Formula, Space group, Theory, "Energy of mixing ΔE_mix (reference states: Rb3NaAu2Sb2 and Rb3NaAu2Bi2, both in space group Pm) [meV atom⁻¹]"
BiAu2NaRb3Sb, Pm, PBEsol, 2.928